r2SCAN+DMFT at 600 K with a fixed double counting gives Heusler Co<sub>2</sub>NbGa (double counting: fixed, kelvin: 600) a magnetic-ion contribution to the states at the poorer edge of the DMFT gap (0 if there is no gap or a wide band sets it) of 0.00 %.